First-principles data

Compound, Symmetry, System, Theory, Remark, Result
tetragonal CrRh5Zn2 intermetallic, "I4/mmm, tetragonal", -, r2SCAN with spin–orbit coupling, -, spin magnetisation 0.20 T
BaSrMg2F8, I-4, -, r²SCAN, -, largest longitudinal e 0.21 C/m²; size of hydrostatic d 0.0 pC/N; largest thickness coupling k2 0.5 %; largest clamped film e31f 0.33 C/m²; largest harvesting figure 1.2 GPa
trigonal Mg4B2S6O25, "P-3, trigonal", at 600 K, r²SCAN, -, lattice thermal conductivity in 100 nm grains 1.9 W/(m K); isochoric heat capacity 3.05 MJ/(m³ K)
trigonal CoCu2In2 intermetallic, "P3m1, trigonal", on the lattice of CoAu2In2, WC, -, net moment 0.2 μB/atom
orthorhombic CuHgSCl, "Pmma, orthorhombic", -, r2SCAN+rVV10, -, mean electron mass 0.39 m_e
tetragonal silver zinc oxide (Ag2ZnO4), "I41/a, tetragonal", O vacancy (V_O), r2SCAN with HSE06 band edges, "further charges may be stable; The perfect crystal gains by a distortion that a defect or a carrier set off in another calculation, so it is probably unstable at 0 K, and these numbers are for the undistorted form", zero phonon line (hole capture at charge 0) 1.10 eV; relaxation energy (hole capture at charge 0) 0.25 eV; mean phonon energy (hole capture at charge 0) 21 meV; classical barrier to nonradiative capture (hole capture at charge 0) 0.73 eV; emission peak if radiative (hole capture at charge 0) 0.85 eV; emission width at 300 K (hole capture at charge 0) 0.27 eV
monoclinic manganese chromium oxide (Mn5CrO12), "C2/m, monoclinic", at 600 K, r2SCAN+U+rVV10, -, lattice thermal conductivity 24 W/(m K); isotopically pure lattice thermal conductivity 24 W/(m K); lattice thermal conductivity in 100 nm grains 18 W/(m K); lattice thermal diffusivity 6.6 mm²/s; isochoric heat capacity 3.58 MJ/(m³ K); heat capacity weighted anharmonic linewidth percent of frequency 1.4
orthorhombic lanthanum iridium oxide (La3IrO7), "Cmcm, orthorhombic", -, r²SCAN, -, mean Bader basin volume (La) 18.1 Å³; mean Bader basin volume (Ir) 11.6 Å³; mean Bader basin volume (O) 13.4 Å³
Mg2HgZn2S5, R3m, -, PBEsol, -, volume 22 Å³/atom
cubic copper titanium tungsten selenide (Cu6TiWSe8), "F-43m, cubic", -, HSE06, -, calculated smallest direct gap 1.808 eV
scheelite ZrGeO4, -, N substituting for O (N_O), r2SCAN with HSE06 band edges, -, unpaired electrons (charge +1) 2; unpaired electrons (charge 0) 1; unpaired electrons (charge -1) 0.00
rhombohedral zirconium zinc nitride (Zr2ZnN), "R-3m, rhombohedral", -, r²SCAN, -, shear modulus 74.5 GPa; Young's modulus 189 GPa; Poisson ratio 0.27; density 6.76 g/cm³; hydrostatic bulk modulus 135 GPa; universal anisotropy index 1.8